1. Bi$_3$Sr (space group Immm): r2SCAN+rVV10 electrons per atom (filled shells, Bi 6s) 1.9, band centre from the Fermi level (filled shells, Bi 6s) -10.77 eV, electrons per atom (filled shells, Bi 6p) 3.5, band centre from the Fermi level (filled shells, Bi 6p) -2.41 eV
2. As$_2$Ba$_6$O (space group P2$_1$/c): r2SCAN+rVV10 cohesive energy 3.82 eV/atom, density 4.98 g/cm³
3. ZnS, Hf migration by the interstitial mechanism, zinc-blende, charge +4: RPA+ on HSE06's orbitals (remark: In r2SCAN a form with the displaced host atom further from the guest, or the host further rearranged, lies up to 0.3 eV below the lowest compact form; this method missed its lab check) migration barrier (in all three dimensions) 0.83 eV
4. O$_6$RuY$_2$Zn (space group Pmmm): r²SCAN volume 12.0 Å³/atom
5. TlNi(BO3)2 (space group R-3): r2SCAN+U magnetisation 0.12 T
6. AsNb$_2$Rb$_3$Se$_{11}$ (space group Cc), cell and ions relaxed in r2SCAN+rVV10: r2SCAN0 calculated band gap 2.78 eV
7. hexagonal-diamond Ge (space group P6$_3$/mmc), uniaxially strained by +2% along [1$\bar{1}$00]: MACE-MPA-0 (machine-learned potential) lowest optical phonon at the zone centre (negative if imaginary) 75.79 cm⁻¹
8. Zr4IrAl (space group I422): r²SCAN nearest neighbours (Ir–Al) 2.68 Å, nearest neighbours (Zr–Ir) 2.87 Å
9. Eu$_4$F$_{10}$K (space group I4/m): r²SCAN plasma frequency 0.23 eV, rms Fermi velocity 0.14 ×10⁵ m/s, resistivity times mean free path 140 ×10⁻¹⁶ Ω m², lowest plasma frequency 0.21 eV, highest plasma frequency 0.27 eV, resistivity times mean free path along best axis 107 ×10⁻¹⁶ Ω m²
10. MgN$_2$Th (space group R$\bar{3}$m): r²SCAN density 7.98 g/cm³, energy above competing phases 137 meV/atom, cohesive energy 5.63 eV/atom
11. Cu$_2$O$_3$Sn (space group Imm2): HSE06 + spin-orbit coupling undoped carriers of each sign (300 K) 1e+20 per cm³, undoped carriers of each sign (600 K) 1.6e+20 per cm³, undoped carriers of each sign (900 K) 2.2e+20 per cm³
12. rhombohedral Sb2Te3 (space group R-3m), As on Te's site, site 6c at 0 0 0.21, in the growth that favours it most: r2SCAN+rVV10 with HSE06 band edges formation energy with Fermi level in mid gap -0.01 eV
13. AgGa$_4$In$_3$Sr$_2$ (space group P$\bar{4}$m2): r²SCAN mean interband ε2 from 800 to 2500 nm 29
14. InO$_3$Sc (space group R$\bar{3}$), conduction electrons: HSE06 + spin-orbit coupling Seebeck coefficient at 300 K (doping 1e+18 per cm³) -389 μV/K, Seebeck coefficient at 300 K (doping 1e+19 per cm³) -200 μV/K, Seebeck coefficient at 300 K (doping 1e+20 per cm³) -62 μV/K
15. CsHoSe$_3$Zn (space group Cmcm), at a temperature of 300 K: r2SCAN+rVV10 lattice thermal conductivity within one 100 nm grain (a) 2.1 W/(m K), lattice thermal conductivity within one 100 nm grain (b) 0.51 W/(m K), lattice thermal conductivity within one 100 nm grain (c) 1.2 W/(m K)
16. B$_2$La$_3$Pd$_9$Pt (space group P$\bar{3}$m1): r²SCAN unscreened plasma energy of free electrons 2.72 eV, least unscreened plasma energy over polarisations 2.54 eV, lowest plasmon 9.55 eV, plasmonic quality −ε1/ε2 at 633 nm 0.03, sunlight absorbed by an opaque piece 46 %, daylight through a 10 nm film 28 %
17. AgAuBa$_4$F$_2$O$_4$ (space group C2/m): HSE (remark: doubtful) mean electron effective mass 0.88 m_e
18. Ti2O2(PO4) (space group C2/m): r2SCAN+U field gradient Vzz (P) 1.41 ×10²¹ V/m², field gradient's asymmetry (P) 0.40
19. NiPtSi (space group P3m1): vdW-DF-C09 volume 13.3 Å³/atom
20. Ag$_3$CuO$_6$Rh$_2$ (space group C2/m): r²SCAN elastic constant (C46) -2.0 GPa
21. GaHf2Te4 (space group C2/m): r2SCAN+rVV10 wavelength (dip in reflectance) 470 nm, reflectance (dip in reflectance) 28 %
22. CaF2-type Al$_2$Pt, lutetium substituting for platinum ($\mathrm{Lu_{Pt}}$), on 1 of 16 sublattice sites: TM density of states within about 0.4 eV of the Fermi level 0.378 states/eV per atom
23. SSn (space group P2$_1$3), temperature: 300, bands: hse06, carriers: holes, doping: 19: AMSET without the carriers' screening of phonons (r2SCAN's bands fitted to HSE06's, with spin-orbit coupling) Seebeck coefficient with 10¹⁹ holes per cm³ at 300 K by AMSET 458 μV/K
24. Ba$_5$O$_{10}$Ru$_2$ (space group C222$_1$): r²SCAN mean on site force constant (Ba) 94 N/m, mean on site force constant (Ru) 556 N/m, mean on site force constant (O) 155 N/m